1. SrIrBN (P4/nmm): DFT (r2SCAN) volume-normalised absorption cross-section of a small spherical particle in water over 400–700 nm 37 μm²/μm³, volume-normalised absorption cross-section of a small spherical particle in water over 700–1350 nm 4.8 μm²/μm³
2. La<sub>5</sub>ScAg<sub>4</sub> (P4/mmm): DFT (r2SCAN) volume-normalised absorption cross-section of a small spherical particle in water over 400–700 nm 24 μm²/μm³, volume-normalised absorption cross-section of a small spherical particle in water over 700–1350 nm 6.4 μm²/μm³
3. YMg7Ag5 (Imm2): DFT (r2SCAN) volume-normalised absorption cross-section of a small spherical particle in water over 400–700 nm 24 μm²/μm³, volume-normalised absorption cross-section of a small spherical particle in water over 700–1350 nm 2.5 μm²/μm³
4. SrRhV<sub>2</sub>O<sub>8</sub> (P-3m1): DFT (r2SCAN) volume-normalised absorption cross-section of a small spherical particle in water over 400–700 nm 3.9 μm²/μm³, volume-normalised absorption cross-section of a small spherical particle in water over 700–1350 nm 2.6 μm²/μm³
5. Ac<sub>2</sub>TlIn (Fm-3m): DFT (r2SCAN) volume-normalised absorption cross-section of a small spherical particle in water over 400–700 nm 20 μm²/μm³, volume-normalised absorption cross-section of a small spherical particle in water over 700–1350 nm 3.5 μm²/μm³
6. CoPt<sub>5</sub>Cu<sub>4</sub> (P4/mmm): DFT (r2SCAN) volume-normalised absorption cross-section of a small spherical particle in water over 400–700 nm 16 μm²/μm³, volume-normalised absorption cross-section of a small spherical particle in water over 700–1350 nm 3.4 μm²/μm³
7. hollandite KRu<sub>4</sub>O<sub>8</sub>: DFT (r2SCAN) volume-normalised absorption cross-section of a small spherical particle in water over 400–700 nm 14 μm²/μm³, volume-normalised absorption cross-section of a small spherical particle in water over 700–1350 nm 6.9 μm²/μm³
8. Zr<sub>2</sub>PdC (Cmcm): DFT (r2SCAN) volume-normalised absorption cross-section of a small spherical particle in water over 400–700 nm 15 μm²/μm³, volume-normalised absorption cross-section of a small spherical particle in water over 700–1350 nm 5.9 μm²/μm³
9. Sr<sub>2</sub>Pd<sub>5</sub>Cu<sub>2</sub>Bi (P4/mbm): DFT (r2SCAN) volume-normalised absorption cross-section of a small spherical particle in water over 400–700 nm 15 μm²/μm³, volume-normalised absorption cross-section of a small spherical particle in water over 700–1350 nm 4.3 μm²/μm³
10. Ba<sub>2</sub>Zn<sub>3</sub>GaGe<sub>4</sub> (P-4m2): DFT (r2SCAN) volume-normalised absorption cross-section of a small spherical particle in water over 400–700 nm 12 μm²/μm³, volume-normalised absorption cross-section of a small spherical particle in water over 700–1350 nm 5.6 μm²/μm³
11. Y<sub>2</sub>AuAl<sub>6</sub>Ge<sub>4</sub> (R-3m): DFT (r2SCAN) volume-normalised absorption cross-section of a small spherical particle in water over 400–700 nm 11 μm²/μm³, volume-normalised absorption cross-section of a small spherical particle in water over 700–1350 nm 6.7 μm²/μm³
12. ZrVB3 (Cmcm): DFT (r2SCAN) volume-normalised absorption cross-section of a small spherical particle in water over 400–700 nm 13 μm²/μm³, volume-normalised absorption cross-section of a small spherical particle in water over 700–1350 nm 4.8 μm²/μm³
13. HfZn<sub>2</sub>Ga<sub>2</sub> (Cmcm): DFT (r2SCAN) volume-normalised absorption cross-section of a small spherical particle in water over 400–700 nm 11 μm²/μm³, volume-normalised absorption cross-section of a small spherical particle in water over 700–1350 nm 4.9 μm²/μm³
14. HoAu4 (I4/m): DFT (r2SCAN) volume-normalised absorption cross-section of a small spherical particle in water over 400–700 nm 18 μm²/μm³, volume-normalised absorption cross-section of a small spherical particle in water over 700–1350 nm 4.4 μm²/μm³
15. MgScZr<sub>2</sub>N<sub>4</sub> (Imma): DFT (r2SCAN) volume-normalised absorption cross-section of a small spherical particle in water over 400–700 nm 3.5 μm²/μm³, volume-normalised absorption cross-section of a small spherical particle in water over 700–1350 nm 32 μm²/μm³
16. Sm-type Li: DFT (r2SCAN) volume-normalised absorption cross-section of a small spherical particle in water over 400–700 nm 90 μm²/μm³, volume-normalised absorption cross-section of a small spherical particle in water over 700–1350 nm 1.5 μm²/μm³